Computed values

Crystal  Symmetry  Theory  Remark  Result
As7Ba8Cu3NaO32S  P1  r2SCAN+U  -  cell volume (52 atoms) 902.7 Å³
RuSiO4  Cmmm  r²SCAN  -  unit cell volume 109.4 Å³; number of formula units Z 2
Cr7Ge  P4/nmm  r²SCAN  -  cell volume 1046 Å³; number of formula units Z 10
F12Mn3Rb4  Cmmm  r2SCAN+U  -  unit cell volume (38 atoms) 600.0 Å³
Ag2Al2Au3Cu2  P3m1  EAM (force field)  -  volume of the conventional unit cell 144.9 Å³; number of formula units Z 1
Al5Co2CuNi2  P2/m  SevenNet-l3i5 (machine-learned potential)  -  conventional cell volume (10 atoms) 121.0 Å³
AgCaTe3Y  Cmcm  MACE-MPA-0 (machine-learned potential)  -  volume of the conventional unit cell (24 atoms) 715.1 Å³; volume per atom 29.80 Å³
BiO5Y2  P2_1  r2SCAN+rVV10  -  volume of the unit cell (Z = 4) 461.4 Å³; volume per atom 14.42 Å³
wurtzite InN  P63mc  r2SCAN+SOC  -  volume of the unit cell 62.33 Å³; number of formula units Z 2
CHgMn2  R-3m  r²SCAN  -  conventional cell volume (hexagonal axes) 155.5 Å³; number of atoms in the cell 12
S2Sc  C2/m  WC  -  volume of the conventional unit cell (Z = 4) 227.7 Å³; volume per atom 18.98 Å³
CdK2O3Zn  P2_1  PBE+D3(BJ)  -  volume of the unit cell 235.0 Å³; number of formula units Z 2; volume per atom 16.78 Å³
rock-salt AsTm  -  MACE-MPA-0 (machine-learned potential)  -  unit cell volume 190.3 Å³; number of atoms in the cell 8
AgBa2NNi  P4/mmm  HSE06  -  volume of the unit cell 120.2 Å³; number of formula units Z 1
Ba4Ge15Si8  Pm-3n  r²SCAN  -  unit cell volume 1246 Å³; number of atoms in the cell 54
F8Rb3Te  I-42m  r²SCAN  -  volume of the unit cell 427.4 Å³; number of atoms in the cell 24; volume per atom 17.81 Å³
LuMo2Si2  I4/mmm  r²SCAN  -  unit cell volume 170.7 Å³; number of atoms in the cell 10
BiNaSrZn  Imm2  GGA-PBEsol  -  volume of the unit cell 228.7 Å³; number of atoms in the cell 8
Ca2LuP3Pt7  I-4m2  SevenNet-l3i5 (machine-learned potential)  -  unit-cell volume (Z = 2) 460.6 Å³; volume per atom 17.71 Å³
Pb3HgTe4  Cmmm  r²SCAN  -  unit cell volume 531.5 Å³; number of atoms in the cell 16; volume per atom 33.22 Å³
NaCd3  Fm-3m  r2SCAN+rVV10  -  volume of the conventional unit cell 344.6 Å³; number of atoms in the cell 16
C5P4  R3c  r2SCAN+D3(BJ)  -  conventional cell volume (hexagonal axes, Z = 6) 1157 Å³; volume per atom 21.42 Å³
BaS3Zr  C2/m  GGA-PBEsol  -  conventional cell volume 493.2 Å³; number of formula units Z 4
Pd4S  P-42_1c  rSCAN  -  unit cell volume 148.8 Å³; number of formula units Z 2
BaO2  Fm-3m  GGA-PBEsol  doubtful  unit cell volume (Z = 4) 228.5 Å³
Ir2In2B  C2/m  MACE-MPA-0 (machine-learned potential)  -  conventional cell volume (10 atoms) 162.0 Å³; volume per atom 16.20 Å³
ordered YBr0.25Cl0.75  P3m1  r2SCAN+rVV10  -  conventional cell volume 225.5 Å³; number of atoms in the cell 8
cubic double perovskite Ba2NbO6Y  -  r²SCAN  -  conventional cell volume 605.6 Å³; number of atoms in the cell 40
orthorhombic PdSi  -  GGA-PBEsol  -  cell volume 116.3 Å³; number of formula units Z 4; volume per atom 14.54 Å³
Nb3Sb2Te5  I-43m  r2SCAN+rVV10  -  volume of the conventional unit cell 956.4 Å³; number of formula units Z 4; volume per atom 23.91 Å³
Ba3ZnNb32O56  P1  r²SCAN  -  unit cell volume (Z = 1) 1152 Å³
S2Se5TeTi4  P3m1  r2SCAN+D3(BJ)  -  volume of the conventional unit cell (12 atoms) 261.0 Å³; volume per atom 21.75 Å³